Compound	Space group	Case	Method	Result
cubic TiMnCoRh	F4̄3m, no. 216	-	r2SCAN	ρ 8.10 g/cm^3
cubic HfTiNiIr	F4̄3m, no. 216	-	r2SCAN	ρ 12.8 g/cm^3
Ga4CO4	Cmc21	-	r2SCAN	ρ 4.791 g/cm^3; mean nearest-neighbour (NN) spacing 1.880 Å; length of lattice vector a 5.969 Å; b-axis lattice constant 8.796 Å; lattice constant c 9.372 Å; Ga-site bond length averaged over the 4 nearest neighbours 1.909 Å
tetragonal TaMo₃	P4/mmm, no. 123	-	r2SCAN	ρ 12.02 g/cm^3; mean nearest-neighbour (NN) spacing 2.760 Å; length of lattice vector a 4.506 Å; lattice constant c 3.190 Å; Ta–neighbour distance averaged over the 8 closest atoms 2.760 Å
trigonal ZrTaBSn	P3m1, no. 156	-	r2SCAN	ρ 9.419 g/cm^3; mean nearest-neighbour (NN) spacing 2.483 Å; length of lattice vector a 3.377 Å; lattice constant c 28.68 Å; B-site bond length averaged over the 6 nearest neighbours 2.312 Å
monoclinic Ta₈AsS	C2/m, no. 12	-	r2SCAN	ρ 14.67 g/cm^3; decomposition energy ΔE_d (compound minus competing phases) 74 meV/atom; E_coh per atom 7.26 eV atom⁻¹; density of states at the Fermi energy 0.58 per eV per atom
trigonal LaGdGeN₂O₂	P3m1, no. 156	-	PBEsol	ρ 6.031 g/cm^3; mean nearest-neighbour (NN) spacing 2.038 Å; length of lattice vector a 3.862 Å; lattice constant c 9.142 Å; Gd-site bond length averaged over the 7 nearest neighbours 2.427 Å
trigonal Ba₃Ti₃O₆(BO₃)₂	P31m, no. 157	without spin polarization	r²SCAN+rVV10	ρ 5.01 g/cm^3; E_coh per atom 6.69 eV atom⁻¹